GeSSe (P2_1/c, monoclinic) by PET-OMAD-S+D3(BJ) (machine-learned potential) → Hill shear modulus 13.07 GPa, E_VRH 32.76 GPa, ω_max(Γ) of the simulation cell 407.6 cm-1, polycrystalline Poisson's ratio ν (Hill average) 0.254
BaSrPBr (R3m, rhombohedral) by PET-OMat-S (machine-learned potential) → Hill shear modulus 15.55 GPa, E_VRH 39.05 GPa, stiffness matrix element C11 53.52 GPa, stiffness matrix element C12 15.83 GPa, stiffness matrix element C13 15.90 GPa, stiffness matrix element C33 39.26 GPa
C2H16Ga9N (P2_1, monoclinic) by rVV10 → Hill shear modulus 3.85 GPa, E_VRH 10.23 GPa, polycrystalline Poisson's ratio ν (Hill average) 0.330
In2Al4As5Bi (P3m1) by DFT (PBEsol) → Hill shear modulus 28.98 GPa, E_VRH 74.86 GPa, stiffness matrix element C11 101.0 GPa, stiffness matrix element C12 44.38 GPa, stiffness matrix element C13 31.82 GPa, stiffness matrix element C33 121.1 GPa
Tl-Na-Bi compound TlNa2Bi (Pmmn, orthorhombic) by DFT (PBEsol) → Hill shear modulus 16.67 GPa, E_VRH 40.76 GPa, polycrystalline Poisson's ratio ν (Hill average) 0.223, longitudinal wave velocity of the polycrystalline aggregate 2.595 km s⁻¹, polycrystalline shear wave velocity 1.550 km s⁻¹
Sr-Ni-Au-Zn compound Sr2NiAu3Zn4 (Amm2, orthorhombic) by MACE-MPA-0 (machine-learned potential) → Hill shear modulus 17.43 GPa, E_VRH 47.68 GPa, ω_max(Γ) of the simulation cell 201.8 cm-1, mixing enthalpy with respect to I4/mmm SrAu2Zn2 and I4/mmm SrNi2Zn2 -12.17 meV/atom, polycrystalline Poisson's ratio ν (Hill average) 0.368, longitudinal wave velocity of the polycrystalline aggregate 3.127 km s⁻¹
Rh-Pt-Au compound RhPt4Au4 (I4/mmm, tetragonal) by PET-OMat-S (machine-learned potential) → Hill shear modulus 41.84 GPa, E_VRH 116.9 GPa, stiffness matrix element C11 253.5 GPa, stiffness matrix element C12 138.0 GPa, stiffness matrix element C13 173.1 GPa, stiffness matrix element C33 222.4 GPa
Na3Ag3As2 (sodium silver arsenide) (R-3m, rhombohedral) by PET-OMat-S (machine-learned potential) → Hill shear modulus 9.64 GPa, E_VRH 26.09 GPa, stiffness matrix element C11 51.15 GPa, stiffness matrix element C12 17.49 GPa, stiffness matrix element C13 19.61 GPa, stiffness matrix element C33 50.36 GPa
NaCl-type strontium oxide by optPBE-vdW → Hill shear modulus 57.32 GPa, E_VRH 141.1 GPa, stiffness matrix element C11 172.6 GPa, stiffness matrix element C12 44.98 GPa, stiffness matrix element C44 53.37 GPa [expt.: shear modulus = 58.72 GPa (rock salt, single crystal, 300 K, Hill average from single-crystal constants, ultrasonic pulse), Young's modulus = 143 GPa (cubic, polycrystal, 293 K), C11 = 170 GPa (298 K), C12 = 43.5 GPa (cubic, single crystal, 300 K), C44 = 56 GPa (NaCl type, single crystal, 298 K)]
MgPb2SnSe4 (magnesium lead tin selenide) (C2/m, monoclinic) by PET-OMat-S (machine-learned potential) → Hill shear modulus 23.12 GPa, E_VRH 59.89 GPa, polycrystalline Poisson's ratio ν (Hill average) 0.295, longitudinal wave velocity of the polycrystalline aggregate 3.457 km s⁻¹, polycrystalline shear wave velocity 1.863 km s⁻¹, θD^el 205.8 K
Na2InSbI5Br (P1, triclinic) by MACE-MPA-0 (machine-learned potential) → Hill shear modulus 4.29 GPa, E_VRH 11.49 GPa, ω_max(Γ) of the simulation cell 142.4 cm-1, mixing enthalpy with respect to R3 Na2InSbI6 and R3 Na2InSbBr6 3.098 meV/atom, polycrystalline Poisson's ratio ν (Hill average) 0.340, longitudinal wave velocity of the polycrystalline aggregate 2.111 km s⁻¹
La3AuAl3Si2 (lanthanum gold aluminum silicide) (P-62m, hexagonal) by PET-OMat-S (machine-learned potential) → Hill shear modulus 33.97 GPa, E_VRH 88.16 GPa, stiffness matrix element C11 97.18 GPa, stiffness matrix element C12 57.92 GPa, stiffness matrix element C13 52.42 GPa, stiffness matrix element C33 140.1 GPa
Ti-Ta-Pd compound Ti4TaPd3 (P4/mmm, tetragonal) by PET-MAD-S 1.6 (machine-learned potential) → Hill shear modulus 37.61 GPa, E_VRH 103.9 GPa, stiffness matrix element C11 188.2 GPa, stiffness matrix element C12 99.10 GPa, stiffness matrix element C13 142.6 GPa, stiffness matrix element C33 187.2 GPa
V4Mo3Ir (P4/mmm) by SevenNet-0 (machine-learned potential) → Hill shear modulus 39.15 GPa, E_VRH 111.8 GPa, stiffness matrix element C11 332.0 GPa, stiffness matrix element C12 218.6 GPa, stiffness matrix element C13 216.6 GPa, stiffness matrix element C33 333.5 GPa
Ag-Cu compound Ag5Cu (P-3m1, trigonal) by SevenNet-0 (machine-learned potential) → Hill shear modulus 17.81 GPa, E_VRH 50.25 GPa, stiffness matrix element C11 124.0 GPa, stiffness matrix element C12 83.45 GPa, stiffness matrix element C13 76.17 GPa, stiffness matrix element C33 126.1 GPa
Sn6SiO8 (F-43m) by MACE-MPA-0 (machine-learned potential) → Hill shear modulus 11.03 GPa, E_VRH 28.86 GPa, stiffness matrix element C11 32.34 GPa, stiffness matrix element C12 21.58 GPa, stiffness matrix element C44 17.76 GPa, polycrystalline Poisson's ratio ν (Hill average) 0.309
ZnAlPSe (R3m) by PET-OMAD-S (machine-learned potential) → Hill shear modulus 36.84 GPa, E_VRH 94.57 GPa, stiffness matrix element C11 129.1 GPa, stiffness matrix element C12 47.93 GPa, stiffness matrix element C13 40.28 GPa, stiffness matrix element C33 139.8 GPa
Mn-Ni-Zn compound MnNi6Zn (P-6m2, hexagonal) by MACE-MPA-0 (machine-learned potential) → Hill shear modulus 65.21 GPa, E_VRH 173.0 GPa, stiffness matrix element C11 264.1 GPa, stiffness matrix element C12 139.7 GPa, stiffness matrix element C13 95.58 GPa, stiffness matrix element C33 309.0 GPa
Mg2Mo3O8 (magnesium molybdenum oxide) (C2/m, monoclinic) by r2SCAN meta-GGA → Hill shear modulus 53.97 GPa, E_VRH 146.4 GPa, polycrystalline Poisson's ratio ν (Hill average) 0.356, longitudinal wave velocity of the polycrystalline aggregate 6.665 km s⁻¹, polycrystalline shear wave velocity 3.151 km s⁻¹, θD^el 475.9 K
Ca-Y-Pd-Zn compound CaYPd4Zn2 (P-6m2, hexagonal) by MACE-MPA-0 (machine-learned potential) → Hill shear modulus 29.50 GPa, E_VRH 77.07 GPa, stiffness matrix element C11 125.5 GPa, stiffness matrix element C12 61.89 GPa, stiffness matrix element C13 41.86 GPa, stiffness matrix element C33 79.32 GPa
CaSn2Te3 (Immm) by DFT (PBEsol) → Hill shear modulus 25.47 GPa, E_VRH 64.24 GPa, polycrystalline Poisson's ratio ν (Hill average) 0.261, longitudinal wave velocity of the polycrystalline aggregate 3.683 km s⁻¹, polycrystalline shear wave velocity 2.094 km s⁻¹
Sc2IrAgAl4 (Amm2) by MACE-MPA-0 (machine-learned potential) → Hill shear modulus 47.71 GPa, E_VRH 124.5 GPa, polycrystalline Poisson's ratio ν (Hill average) 0.304, longitudinal wave velocity of the polycrystalline aggregate 5.376 km s⁻¹, polycrystalline shear wave velocity 2.850 km s⁻¹, θD^el 364.6 K
K2LiOCl (P4/mmm) by DFT (PBEsol) → Hill shear modulus 19.07 GPa, E_VRH 47.38 GPa, stiffness matrix element C11 62.45 GPa, stiffness matrix element C12 13.31 GPa, stiffness matrix element C13 10.05 GPa
HfZrS3Se (Pm, monoclinic) by rev-vdW-DF2 → Hill shear modulus 25.53 GPa, E_VRH 62.04 GPa, polycrystalline Poisson's ratio ν (Hill average) 0.215
Mo-Rh-Ni compound MoRhNi2 (P4/mmm, tetragonal) by PET-OMat-S (machine-learned potential) → Hill shear modulus 93.19 GPa, E_VRH 246.7 GPa, stiffness matrix element C11 337.5 GPa, stiffness matrix element C12 190.4 GPa, stiffness matrix element C13 186.9 GPa, stiffness matrix element C33 299.2 GPa
MgHgBeS3 (magnesium mercury beryllium sulfide) (P3m1, trigonal) by PET-OMAD-S+D3(BJ) (machine-learned potential) → Hill shear modulus 20.25 GPa, E_VRH 55.28 GPa, stiffness matrix element C11 89.00 GPa, stiffness matrix element C12 51.07 GPa, stiffness matrix element C13 50.98 GPa, stiffness matrix element C33 141.0 GPa
AgHg3SbO6 (R-3c, rhombohedral) by DFT (PBEsol) → Hill shear modulus 22.89 GPa, E_VRH 60.47 GPa, stiffness matrix element C11 83.75 GPa, stiffness matrix element C12 40.31 GPa, stiffness matrix element C13 37.17 GPa, stiffness matrix element C33 112.8 GPa
SrYB2O6 (R-3, rhombohedral) by MACE-MPA-0 (machine-learned potential) → Hill shear modulus 25.95 GPa, E_VRH 69.91 GPa, stiffness matrix element C11 140.6 GPa, stiffness matrix element C12 66.61 GPa, stiffness matrix element C13 57.83 GPa, stiffness matrix element C33 77.96 GPa
Au2ZnSiS2Te2 (C2, monoclinic) by PET-OMat-S (machine-learned potential) → Hill shear modulus 15.80 GPa, E_VRH 41.50 GPa, polycrystalline Poisson's ratio ν (Hill average) 0.313, longitudinal wave velocity of the polycrystalline aggregate 3.075 km s⁻¹, polycrystalline shear wave velocity 1.603 km s⁻¹, θD^el 177.5 K
Ag2TeBr6 (R-3) by DFT-LDA → Hill shear modulus 9.51 GPa, E_VRH 25.22 GPa, stiffness matrix element C11 42.89 GPa, stiffness matrix element C12 20.37 GPa, stiffness matrix element C13 17.10 GPa
Ta-Ti compound Ta3Ti2 (I4/mmm, tetragonal) by PET-OMat-S (machine-learned potential) (remark: doubtful: it relaxed to a cell whose proportions differ from the given one's by over 8%) → Hill shear modulus 32.72 GPa, E_VRH 91.05 GPa, stiffness matrix element C11 171.0 GPa, stiffness matrix element C12 119.4 GPa, stiffness matrix element C13 125.5 GPa, stiffness matrix element C33 177.2 GPa
ZnSiSbAs (I2_12_12_1, orthorhombic) by MACE-MPA-0 (machine-learned potential) → Hill shear modulus 24.23 GPa, E_VRH 64.04 GPa, polycrystalline Poisson's ratio ν (Hill average) 0.321, longitudinal wave velocity of the polycrystalline aggregate 4.388 km s⁻¹, polycrystalline shear wave velocity 2.251 km s⁻¹, θD^el 256.1 K